{"compound": "CFN", "space_group": "Pmmn, #59", "method": "HSE06+BSE", "EB of the lowest-lying direct exciton [eV]": 3.718, "photon energy of the first optically allowed exciton resonance [eV]": 3.966, "real part of the complex refractive index at 589 nm with excitonic effects": 1.495}
{"compound": "Mg2ScTaO6", "space_group": "R3, #146", "system": "(0001) biaxial strain, ε∥ = +1.5%, ε⊥ = 0", "method": "HSE06+BSE", "EB of the lowest-lying direct exciton [eV]": 1.097, "photon energy of the first optically allowed exciton resonance [eV]": 5.086, "real part of the complex refractive index at 589 nm with excitonic effects": 2.125}
{"compound": "C8H8OS2", "space_group": "P-1, #2", "method": "G0W0+BSE", "EB of the lowest-lying direct exciton [eV]": 1.093, "photon energy of the first optically allowed exciton resonance [eV]": 2.919, "real part of the complex refractive index at 589 nm with excitonic effects": 1.960}
{"compound": "La2SeSO6Cl2", "space_group": "Pm, #6", "method": "HSE06+BSE", "remark": "doubtful", "EB of the lowest-lying direct exciton [eV]": 1.279, "photon energy of the first optically allowed exciton resonance [eV]": 4.485, "real part of the complex refractive index at 589 nm with excitonic effects": 1.806}
{"compound": "C3H5N9", "space_group": "P-1, #2", "system": "-2% (001) biaxial strain", "method": "HSE06+BSE", "EB of the lowest-lying direct exciton [eV]": 1.516, "photon energy of the first optically allowed exciton resonance [eV]": 3.678, "real part of the complex refractive index at 589 nm with excitonic effects": 1.786}
{"compound": "CdTa2O6", "space_group": "C2/m, #12", "method": "HSE06+BSE", "EB of the lowest-lying direct exciton [eV]": 0.603, "real part of the complex refractive index at 589 nm with excitonic effects": 2.157}
{"compound": "Mg2PN3", "space_group": "Cmc21", "system": "+1.5% uniaxial strain along [001]", "method": "HSE06+BSE", "EB of the lowest-lying direct exciton [eV]": 0.576, "photon energy of the first optically allowed exciton resonance [eV]": 5.285, "R at 589 nm [%]": 12.71, "index of refraction at 589 nm": 2.108}
{"compound": "wolframite-type ScNbO4", "space_group": "P2/c, #13", "system": "+1% (001) biaxial strain", "method": "HSE06+BSE", "EB of the lowest-lying direct exciton [eV]": 0.644, "photon energy of the first optically allowed exciton resonance [eV]": 4.620, "real part of the complex refractive index at 589 nm with excitonic effects": 2.345}
{"compound": "MgLa2SnO6", "space_group": "R-3, #148", "method": "HSE06+BSE", "remark": "doubtful", "EB of the lowest-lying direct exciton [eV]": 0.748, "photon energy of the first optically allowed exciton resonance [eV]": 5.337, "real part of the complex refractive index at 589 nm with excitonic effects": 2.057}
{"compound": "SrCa2F6", "space_group": "P-31m, #162", "system": "(0001) biaxial strain, ε∥ = +1.6%, ε⊥ = 0", "method": "HSE06+BSE", "EB of the lowest-lying direct exciton [eV]": 1.616, "photon energy of the first optically allowed exciton resonance [eV]": 6.994, "real part of the complex refractive index at 589 nm with excitonic effects": 1.484}
{"compound": "cubic double perovskite Ba2ScTaO6", "method": "G0W0+BSE", "EB of the lowest-lying direct exciton [eV]": 0.480, "real part of the complex refractive index at 589 nm with excitonic effects": 2.191}
{"compound": "scheelite-type CaMoO4", "space_group": "I41/a, #88", "method": "G0W0+BSE", "EB of the lowest-lying direct exciton [eV]": 1.440, "photon energy of the first optically allowed exciton resonance [eV]": 4.496, "real part of the complex refractive index at 589 nm with excitonic effects": 2.028, "observed": "refractive index 1.97 (powellite, at 589 nm, single listed index)"}
{"compound": "wulfenite (PbMoO4)", "method": "G0W0+BSE", "EB of the lowest-lying direct exciton [eV]": 0.431, "photon energy of the first optically allowed exciton resonance [eV]": 4.120, "real part of the complex refractive index at 589 nm with excitonic effects": 2.372, "observed": "refractive index 2.402 (wulfenite, tetragonal, at 671 nm)"}
{"compound": "NaHF2", "space_group": "Pnnm, #58", "method": "G0W0+BSE", "EB of the lowest-lying direct exciton [eV]": 2.367, "photon energy of the first optically allowed exciton resonance [eV]": 10.17, "real part of the complex refractive index at 589 nm with excitonic effects": 1.315, "observed": "NaHF2 (R-3m): refractive index 1.26 (at 589 nm, middle principal value)"}
{"compound": "Ca2LaTaO6", "space_group": "C2/m", "method": "HSE06+BSE", "remark": "doubtful", "EB of the lowest-lying direct exciton [eV]": 0.590, "real part of the complex refractive index at 589 nm with excitonic effects": 2.173}
{"compound": "ZnAs2F12", "space_group": "P-1, #2", "system": "at p = 1.5 GPa", "method": "HSE06+BSE", "EB of the lowest-lying direct exciton [eV]": 2.521, "photon energy of the first optically allowed exciton resonance [eV]": 5.279, "real part of the complex refractive index at 589 nm with excitonic effects": 1.566}